Formula, Space group, Functional, Remark, Result
KInSe2 (potassium indium selenide), I4/mcm, PBEsol, -, electron effective mass 0.21 electron masses
Nb3Ni12Rh8B6 (niobium nickel rhodium boride), Fm-3m, r2SCAN, the magnetic order is undecided, magnetic moment 0.1 μB per atom
LiEuCdGe, F-43m, r2SCAN, -, largest atomic moment 6.90 μB; magnetisation 0.00 T; size of the spin polarisation at Fermi level 0.0 %; lead of parallel spins over the best other order -44 meV per magnetic atom
Mn3Fe2O8 (manganese iron oxide), C2/m, r2SCAN+U, -, density 4.78 g/cm³; energy above competing phases 66 meV/atom